Calculated properties

We ran r2SCAN on ScFe4P2 (P42/mnm) and found that its interband ε2 (0.5 eV) is 58, its interband ε2 (0.75 eV) is 49, its interband ε2 (1 eV) is 37, its interband ε2 (1.25 eV) is 31, its interband ε2 (1.5 eV) is 25 and its interband ε2 (2 eV) is 16.

When monoclinic Ti$_4$GaGe$_7$ (C2, No. 5) is calculated with LDA, the density of states within about 0.4 eV of the Fermi level is 0.301 states/eV per atom.

We ran r2SCAN on monoclinic Ca$_3$(SeO$_3$)$_2$Cl$_2$ (C2, No. 5) and found that its electron mass (along [10−1]) is 1.7 m_e, its electron mass (at 26° from the normal to the ab plane) is 3.2 m_e and its electron mass (along b) is 3.4 m_e.

We ran r2SCAN + spin-orbit coupling on Hf2Se3S3 (Pm) (remark: The undoped crystal's own electrons and holes change the coefficient by 10 μV/K or more up to 10¹⁸ per cm³ at 600 K and up to 10¹⁹ at 900 K, and the second set's often at heavier doping and lower temperature too. Those values hang on the gap, and on giving electrons and holes the same relaxation time. r2SCAN usually makes a gap too narrow. HSE06 gives these bands a gap of 1.21 eV) and found that its undoped carriers of each sign (600 K) is 7.7e+16 per cm³ and its undoped carriers of each sign (900 K) is 1.7e+18 per cm³.

We ran r2SCAN on tetragonal La$_6$Mg$_2$CoIr (I4/m, No. 87) and found that its bulk modulus is 41 GPa.

We ran r2SCAN on tetragonal SrHCl (P4/nmm, No. 129) (300 K) and found that its frequency below which heat is carried in 100 nm grains (50%) is 90 cm-1 and its frequency below which heat is carried in 100 nm grains (90%) is 147 cm-1.

We ran r2SCAN on orthorhombic Ag$_3$AsSe$_4$ (Pmn2$_1$, No. 31) and found that its bulk modulus is 35 GPa.

We ran rev-vdW-DF2 on orthorhombic SO$_2$ (Aea2, No. 41) and found that its magnetic moment is 0.0 μB/atom.

When monoclinic C$_8$H$_4$ClN$_2$OTl (P2$_1$/c, No. 14) is calculated with r2SCAN+rVV10, the hole mass (along b) is 7.9 m_e and the hole mass (along a) is 16 m_e.

We ran r2SCAN on AuLaCaSi3 (Fmmm, #69) and found that its elastic constant (C11) is 203 GPa, its elastic constant (C12) is 38.4 GPa, its elastic constant (C13) is 65.5 GPa, its elastic constant (C22) is 123 GPa, its elastic constant (C23) is 39.4 GPa and its elastic constant (C33) is 199 GPa.

When triclinic Fe(CF$_3$SO$_3$)$_2$·6H$_2$O (P$\bar{1}$, No. 2) is calculated with r2SCAN+U+rVV10, the energy above hull is 122 meV/atom and the density is 2.15 g/cm³.

We ran r2SCAN on tetragonal Hf$_5$Pd$_3$ (P4/mmm, No. 123) (constrained to the Hf$_5$Ni$_3$ lattice) and found that its lowest optical phonon at the zone centre (negative if imaginary) is 50.96 cm⁻¹.

When monoclinic CaSeO$_3$ (P2$_1$/c, No. 14) is calculated with HSE06, the calculated least direct gap is 6.07 eV and the calculated band gap with spin-orbit coupling is 5.82 eV.

When rhombohedral Mg$_3$Ni$_7$B$_2$ (R$\bar{3}$m, No. 166) is calculated with r2SCAN (remark: metallic, and in good metals electrons carry most of the heat), the bulk over shear modulus is 2.08, the longitudinal sound speed is 6.31 km/s, the transverse sound speed is 3.42 km/s, the mean sound speed is 3.81 km/s, the Debye temperature is 501 K and the minimum lattice thermal conductivity is 1.4 W/(m K).

We ran r2SCAN on Li4Al3Ge3O12Cl (P-43n) and found that its elastic constant (C11) is 80.9 GPa, its elastic constant (C12) is 42.1 GPa and its elastic constant (C44) is 40.4 GPa.

When R-3m PtCoO2(01-12) on Fm-3m Ag(110) is calculated with r2SCAN+rVV10, the work of separation is 1.66 J/m², the shortest distance across is 2.50 Å and the contact potential is 0.808 eV.